Calculated properties

Ag4 P10 Sn1 (R3m), p-type conduction
functional: HSE06+SOC
Seebeck coefficient at 600 K and a carrier concentration of 1e+18 cm⁻³: -22 μV K⁻¹
Seebeck coefficient at 600 K and a carrier concentration of 1e+19 cm⁻³: 58 μV K⁻¹
Seebeck coefficient at 600 K and a carrier concentration of 1e+20 cm⁻³: 104 μV K⁻¹